Calculated properties

NaYbO₂ (space group R3̄m) by HSE06 → volume of the conventional unit cell (hexagonal axes, Z = 3) 157.0 Å³
TaMo5 (space group C2/m) by PBEsol → cell volume V 187.8 Å³, number of formula units Z 2, volume per atom 15.65 Å³
InGa₂Sb₃ (space group Imm2) by PBE → unit cell volume (Z = 2) 385.0 Å³
Pb₅Hf₃Ti₂O₁₅ (space group R3m) by HSE06 → conventional cell volume (hexagonal axes) 1009 Å³, number of formula units Z 3
CrSn3P4 (space group P-1) by r2SCAN+rVV10 → cell volume V (80 atoms) 1642 Å³, volume per atom 20.52 Å³
LiRh₃Ga₂ (space group P6̄m2) by r2SCAN → cell volume V 81.54 Å³, number of atoms in the cell 6
ScNi₆Zn₆ (space group Immm) by r2SCAN → unit cell volume (Z = 2) 332.5 Å³
In3GaBAs5 (space group R3m) by r2SCAN → unit-cell volume (hexagonal axes, 30 atoms) 733.2 Å³
Cd₃SeTe₂ (space group P6₃mc) by LDA → volume of the conventional unit cell 367.6 Å³, number of formula units Z 2
Ni(ClO₃)₂ (space group P2₁) by r2SCAN+U → unit cell volume (Z = 2) 245.5 Å³
Nb6MoRu (space group R-3m) by r2SCAN+rVV10 → unit cell volume (hexagonal axes) 404.6 Å³, number of atoms in the cell 24, volume per atom 16.86 Å³
Sr₇LaBi₆Br₂ (space group P4/mmm) by r2SCAN+rVV10 → cell volume V (Z = 1) 596.5 Å³, volume per atom 37.28 Å³